crystal	space group	theory	remark	result
Cs₃Li₂NpBr₉	P-3m1	r2SCAN+rVV10	-	net moment 0.00 μB/formula unit
InAl₃O₆	Cm	DFT (r2SCAN)	-	net moment 0.00 μB/formula unit
Y₂MnRu₃	R-3m	DFT (r2SCAN)	-	total spin moment per formula unit 2.40 μB
CoPtCu	I4mm	DFT (PBE)	another spin order may be lower	total spin moment 2.12 μB/formula unit
SrB₂O₃F₂	P6₃cm	hybrid DFT (HSE06)	-	magnetic moment per formula unit 0.00 μB
lead hexafluorosilicate	P2/c	r2SCAN+rVV10	-	total magnetic moment per formula unit 0.00 μB
Co2Cr3NiO8	R-3m	DFT (r2SCAN)	another spin order may be lower	total magnetic moment 3.99 μB per formula unit
Cu₂NiF₈	P2₁/c	r2SCAN+U	-	total spin moment 0.00 μB/formula unit
NiTiO₂F₂	I4₁md	r2SCAN+U	-	magnetic moment 0.00 μB per formula unit
InCr₂Mo₅O₁₂	R3	r2SCAN+U	-	net moment per formula unit 3.0 μB
NaSn₂I₅	Cmcm	DFT (r2SCAN)	-	net moment 0.00 μB per formula unit
Er₂Ni₂Al	Immm	hybrid DFT (HSE06)	other calculations of this phase find no net moment	magnetic moment per formula unit 6.05 μB
CaMg₁₄MnO₁₆	P4/mmm	r2SCAN+U	-	magnetic moment per formula unit 0.00 μB
Y₃Fe₃Sn	Cmcm	hybrid DFT (HSE06)	another spin order may be lower	net moment 6.19 μB/formula unit
Sn₅Sb₅O₁₇F₃	P1	HSE06+D3	-	magnetic moment 0.00 μB/formula unit
CaZnWO₅	C2/m	DFT (r2SCAN)	-	magnetic moment 0.00 μB/formula unit